monoclinic Na2SrI4 (space group C2/m, No. 12) by r2SCAN meta-GGA -> mean distance from the Na site to its 4 nearest neighbours 3.156 Å